We ran HSE06 on Li on Ca's site in Ca3ZrSi2O9 (space group P21/c) (site 4e at 0.36 0.08 0.39) (remark: further charges may be stable) and found that its transition level above valence band (0/-1) is 0.64 eV and its transition level below conduction band (0/-1) is 5.70 eV. When a N dopant on an O site in BaSr2O3 (space group Immm, #71) (site 4j at 0.5 0 0.18) is calculated with r2SCAN with HSE06 band edges, the transition level above valence band (+1/0) is 0.91 eV, the transition level below conduction band (+1/0) is 3.01 eV, the transition level above valence band (0/-1) is 2.24 eV and the transition level below conduction band (0/-1) is 1.69 eV. When a Li dopant on a Zn site in Zn2GeSiN4 (space group I-4, #82) (site 2c at 0 0.5 0.25) is calculated with HSE06 (remark: further charges may be stable), the transition level above valence band (0/-1) is 0.61 eV and the transition level below conduction band (0/-1) is 3.39 eV. We ran r2SCAN with HSE06 band edges on an Al dopant on a Si site in walstromite (BaCa2Si3O9) (site 2i at 0.38 0.4 0.78) (remark: further charges may be stable) and found that its transition level above valence band (0/-1) is 1.68 eV and its transition level below conduction band (0/-1) is 4.83 eV. We ran DD-RSH-CAM on a Sr self-interstitial in SrCaF4 (space group R-3m, #166) (remark: further charges may be stable) and found that its transition level above valence band (+2/+1) is 11.10 eV, its transition level below conduction band (+2/+1) is 1.87 eV, its transition level above valence band (+1/0) is 11.40 eV and its transition level below conduction band (+1/0) is 1.57 eV. When Cl on O's site in Mg2(BO3)F (space group Pnma) (site 4c at 0.03 0.25 0.86) is calculated with HSE06, the transition level above valence band (+1/-1) is 4.76 eV and the transition level below conduction band (+1/-1) is 1.78 eV. We ran r2SCAN+rVV10 with HSE06 band edges on a Ta dopant on a Hf site in 1T-HfSe2 and found that its transition level above valence band (+1/0) is 0.78 eV, its transition level below conduction band (+1/0) is 0.38 eV, its transition level above valence band (0/-1) is 1.06 eV and its transition level below conduction band (0/-1) is 0.10 eV. We ran r2SCAN+rVV10 with HSE06 band edges on F on Se's site in δ-GaSe (space group P63mc) (site 2a at 0 0 0.36) and found that its transition level above valence band (+1/0) is 0.71 eV, its transition level below conduction band (+1/0) is 1.15 eV, its transition level above valence band (0/-1) is 0.85 eV and its transition level below conduction band (0/-1) is 1.01 eV.